PBE+D3(BJ) predicts that HAlO2 (space group Pmn21) (+3% biaxial strain in the (001) plane, other dimensions held) has an E_strain of 16.24 meV atom⁻¹ and a direction-averaged in-plane stress σ_ip (positive for tension) of 11.18 GPa.
PW91 predicts that ordered Mg0.5Hg0.5Se (space group No. 156) (-0.75% uniaxial deformation along [1-100]) has an E_strain of 0.214 meV atom⁻¹ and an axial stress under uniaxial loading (tensile positive) of -0.300 GPa.